Computed values

[r2SCAN+D3(BJ)] TiZrSe3Te in Pm, no. 6: unit cell volume = 150.7 Å³, number of formula units Z = 1, volume per atom = 25.12 Å³
[PBEsol+D3(BJ)] Al2MgS4 in P-42m, no. 111: unit cell volume (Z = 1) = 145.3 Å³
[EAM (force field)] Pt5Ni in Cmmm: unit cell volume (12 atoms) = 171.3 Å³
[PET-OMat-S (machine-learned potential)] Sr2FeMoO6 in Fm-3m: unit cell volume = 510.4 Å³, number of atoms in the cell = 40
[PET-OMat-S (machine-learned potential)] AgScAs2 in P4/nmm, no. 129: unit cell volume (8 atoms) = 151.6 Å³
[r2SCAN+rVV10] Pb3O4 in Pbam, no. 55: unit cell volume (14 atoms) = 230.7 Å³
[SevenNet-l3i5 (machine-learned potential)] Ir3CeB in Pm-3m, no. 221: unit cell volume = 78.59 Å³, number of atoms in the cell = 5
[r2SCAN] FeVP in F-43m, no. 216: unit cell volume = 149.2 Å³, number of formula units Z = 4
[PBEsol] HfSi3C2Ge2 in Amm2: unit cell volume (Z = 2) = 258.3 Å³, volume per atom = 16.14 Å³
[rSCAN] TlSbTe2 in R-3m: unit cell volume (hexagonal axes, 12 atoms) = 411.4 Å³
[PBEsol] ordered Cs0.25K0.25Na0.5C in Pmm2, no. 25: unit cell volume = 171.6 Å³, number of atoms in the cell = 8, volume per atom = 21.44 Å³
[PBEsol] AlGaInSb3 in Imm2, no. 44: unit cell volume = 369.1 Å³, number of atoms in the cell = 12
[HSE06] SnCdLiNaS3Se in P1, no. 1: unit cell volume = 205.2 Å³, number of formula units Z = 1, volume per atom = 25.65 Å³
[AM05] Al3In2As2Sb3 in R3m, no. 160: unit cell volume (hexagonal axes) = 869.3 Å³, number of formula units Z = 3
[r2SCAN+rVV10] MoTeSe in R3m, no. 160: unit cell volume (hexagonal axes) = 1248 Å³, number of atoms in the cell = 54
[LDA] ε-Bi2O3 in Pccn, no. 56: unit cell volume (20 atoms) = 340.8 Å³, volume per atom = 17.04 Å³
[PBEsol] NiB in Cmcm: unit cell volume (Z = 4) = 62.72 Å³, volume per atom = 7.840 Å³
[r2SCAN] AuCuBaO4 in C2/m, no. 12: unit cell volume = 231.8 Å³, number of formula units Z = 2
[r2SCAN+rVV10] TlYTeSe in R-3m: unit cell volume (hexagonal axes, Z = 6) = 751.9 Å³
[r2SCAN+D4] InAl3Se4 in P1, no. 1: unit cell volume = 215.8 Å³, number of formula units Z = 1, volume per atom = 26.97 Å³
[r2SCAN+rVV10] TaRuFeAl in F-43m: unit cell volume (Z = 4) = 217.0 Å³, volume per atom = 13.56 Å³
[GFN1-xTB (tight binding)] Al3P2As in Imm2, no. 44: unit cell volume = 257.0 Å³, number of formula units Z = 2
[PBEsol] TiSiCO6 in P2, no. 3: unit cell volume (Z = 1) = 120.3 Å³
[HSE06] AcLi2NaP2 in P-3m1, no. 164: unit cell volume (Z = 1) = 120.6 Å³
[PBEsol] Zn2LuSbO6 in R3, no. 146: unit cell volume (hexagonal axes) = 350.2 Å³, number of formula units Z = 3, volume per atom = 11.67 Å³
[MACE-MPA-0 (machine-learned potential)] SbTe4 in P4/mcc, no. 124: unit cell volume (10 atoms) = 341.5 Å³
[PBEsol] ZnAu3 in Pm-3m, no. 221: unit cell volume = 65.02 Å³, number of atoms in the cell = 4
[HSE06] Ti2Sc2Mg2O9 in P-3c1, no. 165: unit cell volume = 323.1 Å³, number of formula units Z = 2
[r2SCAN] Zn6ZrHfY4 in C2/m, no. 12: unit cell volume = 502.2 Å³, number of formula units Z = 2, volume per atom = 20.92 Å³
[r2SCAN] Fe14MoGe in Cmmm, no. 65: unit cell volume = 385.6 Å³, number of formula units Z = 2
[r2SCAN+rVV10] Hf3Li5Se8 in P4_332, no. 212: unit cell volume (64 atoms) = 1273 Å³, volume per atom = 19.89 Å³
[r2SCAN] Pd2FeSb2 in P-6m2, no. 187: unit cell volume (5 atoms) = 92.25 Å³